Calculated properties

compound, space group, method, theoretical direct band gap [eV]
Ca2Fe2O5, P-3m1, r2SCAN+U, 2.15